formula, symmetry, functional, calculated density [g/cm3], energy above the convex hull of competing phases [meV/atom], cohesive energy [eV/atom]
CoY₂Se₂F₄, "P2/m, #10", r2SCAN+rVV10, 5.48, 76, 5.60